{"formula": "RuP4", "sg": "C2221", "xc": "DFT (r2SCAN)", "volume of the unit cell [Å³]": 310.6, "number of formula units Z": 4}